At the r2SCAN+rVV10 with HSE06 band edges level, P63/mmc AgCoO2(0001) on Pbcm PbO(100) shows a valence band lineup (AgCoO2 measured from PbO) of 1.47 eV and a conduction band lineup (AgCoO2 measured from PbO) of 1.37 eV.